formula	symmetry	functional	remark	bulk over shear modulus	longitudinal sound speed [km/s]	transverse sound speed [km/s]	mean sound speed [km/s]	Debye temperature [K]	minimum lattice thermal conductivity [W/(m K)]
tetragonal Fe1 Pd1 Pt4	P4/mmm	r2SCAN meta-GGA	metallic, and in good metals electrons carry most of the heat	3.18	4.35	2.05	2.30	279	0.78
orthorhombic Ir1 Ni1 Zr1	Imma	r2SCAN meta-GGA	metallic, and in good metals electrons carry most of the heat	2.31	5.33	2.79	3.13	375	0.99